Simulation summary

Compound & Symmetry & Method & Cell volume [Å³] & Number of atoms in the cell \\
\hline
MnRb2S4Sn & I-42m & Hartree-Fock & 499.6 & 16 \\